First-principles data

monoclinic Ca2HfTaP4 (P2/m, No. 10); r2SCAN; energy above the hull (EAH) 54 meV per atom; cohesive energy (E_coh) 5.25 eV atom⁻¹; density of states at the Fermi level 0.27 per eV per atom; band value of the electronic specific heat coefficient 5.12 mJ/(mol K²); theoretical density 5.85 g/cm³; ΔE_f with SOC -1.248 eV atom⁻¹
rhombohedral Hf2Mo3Fe (R-3m, No. 166), lattice fixed to that of Hf2Mn3Fe; PBEsol+DMFT; Sommerfeld coefficient γ 12.744 mJ/(mol K²)